Simulation summary

Ga4InAs4Sb in Imm2, no. 44, (100) surface plane, 6.2-Å-thick slab; r2SCAN; specific surface energy 0.7 J m-2
CuRh5 in C2/m, no. 12, (010) surface plane, 3.8-Å-thick slab; r2SCAN; specific surface energy 2.5 J m-2
Ca7Cd4Sb4Te5 in P-3m1, (11-20) surface; r2SCAN+rVV10; specific surface energy 0.7 J m-2
RhMoSi in Pnma, no. 62, (210) surface plane; r2SCAN; specific surface energy 2.3 J m-2
eta2-AlCu, (10-1) surface plane; r2SCAN; specific surface energy 1.4 J m-2
Al5Ni3Hf2 in Cmc2_1, no. 36, (041) surface plane, spin-restricted; r2SCAN; specific surface energy 2.0 J m-2
orthorhombic cesium permanganate in Pnma, no. 62, (001) surface plane, 4.0-Å-thick slab; MACE-MPA-0 (machine-learned potential); specific surface energy 0.2 J m-2
M-yttrium tantalate in C2/c, no. 15, (110) surface plane, 9.5-Å-thick slab; r2SCAN+rVV10; specific surface energy 1.4 J m-2
CuPt3Sc3Ge2 in P-62m, no. 189, (10-10) surface plane, 17.0-Å-thick slab; r2SCAN+SOC (remark: doubtful: it includes the strain energy of another functional's geometry); specific surface energy 1.8 J m-2
Sr3CaSi8 in R32, (02-21) surface; r2SCAN; specific surface energy 0.9 J m-2
Ag3BaSb2 in C2/m, no. 12, (110) surface plane, 13.2-Å-thick slab; HISS (remark: doubtful: it includes the strain energy of another functional's geometry); specific surface energy 0.6 J m-2
lacunar spinel Ta4GaSe8, (210) surface plane; r2SCAN; specific surface energy 0.5 J m-2
lithium borohydride (LiBH4) in P4_2/n, no. 86, (100) surface plane; r2SCAN (remark: perhaps lowered by a distortion); specific surface energy 0.1 J m-2
FeSc6Se2 in P-62m, no. 189, (10-10) surface plane, 12.7-Å-thick slab; PBEsol; specific surface energy 0.8 J m-2
Mn2GeC in P6_3/mmc, no. 194, (20-23) surface plane; PBEsol; specific surface energy 1.9 J m-2
In4Zn5As4Te5 in Imm2, no. 44, (110) surface plane; r2SCAN+rVV10; specific surface energy 0.7 J m-2
Y2Se3 in Fddd, (001) surface; r2SCAN+rVV10; specific surface energy 0.7 J m-2
Gd2CCl in R-3m, no. 166, (10-14) surface plane, Gd-terminated, with CCl beneath; r2SCAN; specific surface energy 0.9 J m-2
Ga5Ni3Dy2 in Ibam, no. 72, (100) surface plane; r2SCAN; specific surface energy 1.6 J m-2
Sn2RbP2 in R-3m, no. 166, (01-18) surface plane; r2SCAN; specific surface energy 0.4 J m-2
cadmium arsenate (Cd3(AsO4)2) in P2_1/c, no. 14, (10-1) surface plane; r2SCAN+rVV10; specific surface energy 0.8 J m-2
InAu2Hf2 in P4_2/mnm, no. 136, (100) surface plane, 11.2-Å-thick slab; vdW-DF-cx (remark: doubtful: it includes the strain energy of another functional's geometry); specific surface energy 2.2 J m-2
MgFeO(BO3) in Pnma, (210) surface; r2SCAN+U; specific surface energy 0.9 J m-2
GdMoO5 in P21/c, (010) surface; r2SCAN; specific surface energy 0.4 J m-2
TaRhSrBaO6 in F-43m, no. 216, (111) surface plane; r2SCAN (remark: may be polar); specific surface energy 1.6 J m-2
ordered NaSe0.5S0.5 in P-3m1, no. 164, (10-11) surface plane; r2SCAN+rVV10; specific surface energy 0.5 J m-2
Ga2Au in Fm-3m, no. 225, (111) surface plane, Ga-terminated, with Au beneath; r2SCAN; specific surface energy 0.8 J m-2
Hf2Ni9Ge in R3m, (10-11) surface, no spin; r2SCAN; specific surface energy 2.2 J m-2
Ta3Hf5N12 in Pm, no. 6, (10-2) surface plane; r2SCAN; specific surface energy 1.4 J m-2
orthorhombic beryllium silicon nitride in Pna2_1, no. 33, (120) surface plane; r2SCAN; specific surface energy 2.5 J m-2
HgHf2 in I4/mmm, no. 139, (101) surface plane, Hf-terminated, with Hg beneath; r2SCAN; specific surface energy 1.9 J m-2
ScNb3N4 in Pm-3m, (100) surface; r2SCAN; specific surface energy 1.4 J m-2